Compound; Symmetry; Theory; Cell volume [Å³]; Number of atoms in the cell
N3 Nb2 Ta4; C2/m; DFT-r2SCAN; 240.1; 18